Computed values

| formula | space group | method | result |
|---|---|---|---|
| trigonal TlSi$_{17}$Sb | P3m1, no. 156 | r2SCAN meta-GGA | unit cell volume (Z = 1) 416.9 Å³; volume per atom 21.94 Å³ |
| HfTiO4 | I41/a | PBEsol+U | unit cell volume (24 atoms) 252.3 Å³ |
| trigonal Ac$_4$IrCSeI | P3m1, no. 156 | r2SCAN meta-GGA | unit cell volume 253.8 Å³; number of formula units Z 1 |
| hexagonal PtAu | P-6m2, no. 187 | DFT (PBE) | unit cell volume (2 atoms) 33.70 Å³ |
| monoclinic ZrO$_2$ | - | DFT (PBE) | unit cell volume (Z = 4) 144.1 Å³ |
| trigonal In$_3$PAs$_2$ | P3m1, no. 156 | DFT (PBE) | unit cell volume (6 atoms) 171.3 Å³ |
| hexagonal NiMnP | P-62m, no. 189 | DFT (PBEsol) | unit cell volume (Z = 3) 98.50 Å³; volume per atom 10.95 Å³ |
| InGa3P4 | Amm2 | SevenNet-l3i5 (machine-learned potential) | unit cell volume 377.0 Å³; number of atoms in the cell 16; volume per atom 23.56 Å³ |
| tetragonal Pb$_3$TiO$_5$ | P4mm, no. 99 | HSE06 hybrid DFT | unit cell volume (Z = 1) 159.0 Å³; volume per atom 17.67 Å³ |
| tetragonal Ag$_2$(NH$_3$)$_4$SO$_4$ | P-42$_1$c, no. 114 | r2SCAN+rVV10 | unit cell volume (46 atoms) 437.0 Å³ |
| tetragonal Mn$_3$Co$_4$Al | I4/mmm, no. 139 | r2SCAN meta-GGA | unit cell volume (Z = 2) 182.2 Å³; volume per atom 11.39 Å³ |
| RhPtGa2 | P4/mmm | r2SCAN meta-GGA | unit cell volume 56.72 Å³; number of atoms in the cell 4 |
| monoclinic Na$_2$Ga$_2$SeTe$_3$ | C2, no. 5 | DFT (PBEsol) | unit cell volume 497.2 Å³; number of formula units Z 2; volume per atom 31.08 Å³ |
| tetragonal Hf$_2$VNi | P4/mmm, no. 123 | DFT (PBEsol) | unit cell volume 64.58 Å³; number of atoms in the cell 4 |
| trigonal ZnGeN$_2$ | P3m1, no. 156 | PET-OMat-S+D3(BJ) (machine-learned potential) | unit cell volume 46.65 Å³; number of formula units Z 1; volume per atom 11.66 Å³ |
| CsMn2Cl6 | P21/m | r2SCAN+rVV10 | unit cell volume 950.8 Å³; number of atoms in the cell 36 |